Simulation summary

[r2SCAN+rVV10] K₄HfTe₃Br₂ in Cmcm: magnetization M = 0.0 μB per atom
[PBE] Cs₂IrF₆ in P3̄m1: magnetization M = 0.0 μB per atom
[r2SCAN+rVV10] CsYBeSe₃ in Cmcm: magnetization M = 0.0 μB per atom
[r2SCAN] PaOsSn in P6̄2m: magnetization M = 0.0 μB per atom
[WC] WRhCo₂ in P4/mmm: magnetization M = 0.1 μB per atom
[r2SCAN+U] TlPd₂MoF₆ in Fm3̄m: magnetization M = 0.5 μB per atom
[r2SCAN+rVV10] AuI₂Br in I4/mcm: magnetization M = 0.0 μB per atom
[HSE06] LaZnSbO in P4/nmm: magnetization M = 0.0 μB per atom
[HSE06] α-LaB₃O₆: magnetization M = 0.0 μB per atom
[r2SCAN] AgBiTe₂ in Fd3̄m: magnetization M = 0.0 μB per atom
[PBE] SrBe₂N₂ in I4/mcm: magnetization M = 0.0 μB per atom
[r2SCAN+rVV10] CsHg₂Cl₅ in P31m: magnetization M = 0.0 μB per atom
[r2SCAN+rVV10] ordered TlI₁.₅Br₀.₅ in P4/nmm: magnetization M = 0.0 μB per atom
[HSE06] KB₃O₅ in C2: magnetization M = 0.0 μB per atom
[r2SCAN] PbGeF6 in R-3m: magnetization M = 0.0 μB per atom
[r2SCAN] ReIrGa2Al2 in F222: magnetization M = 0.0 μB per atom